- BaCu4Se4 (I4/m): r2SCAN meta-GGA reflectance (λ = 450 nm) 25 %, reflectance (λ = 550 nm) 21 %, reflectance (λ = 633 nm) 15 %, reflectance (λ = 650 nm) 14 %
- Zr3C2O (C2/m): r2SCAN meta-GGA reflectance (λ = 450 nm) 21 %, reflectance (λ = 550 nm) 36 %, reflectance (λ = 633 nm) 54 %, reflectance (λ = 650 nm) 58 %
- Sr2CaSnN (P4/mmm): r2SCAN+rVV10 reflectance (λ = 450 nm) 27 %, reflectance (λ = 550 nm) 20 %, reflectance (λ = 633 nm) 28 %, reflectance (λ = 650 nm) 28 %
- Ru2ZnAl3 (P4/mmm): r2SCAN meta-GGA reflectance (λ = 450 nm) 44 %, reflectance (λ = 550 nm) 49 %, reflectance (λ = 633 nm) 53 %, reflectance (λ = 650 nm) 52 %